K3Sr2BiO6 in C2/m was studied in r²SCAN, where its distance to the convex hull equals 0.0 meV atom⁻¹, its cohesive energy equals 4.12 eV/atom, its calculated density equals 4.79 g/cm3 and its formation energy per atom including spin-orbit coupling equals -1.956 eV/atom.

H$_{i}^{0}$ in nickel germanide Ni$_{8}$Ge in I4/mmm, no. 139 (27-atom cell) was studied in PBEsol (remark: doubtful: the average over energy may be far from the value at the Fermi level itself, and can even change the other way), where its spin polarization ratio near the Fermi energy equals -27.67 %.